First-principles data

Calculations on CuV2O6 (P-1) with DFT-r2SCAN yield a dω_max/dP of -11.6 cm-1/GPa, a −∂ln ν/∂ln V for the topmost phonon mode of -0.17 and a K of 14 GPa.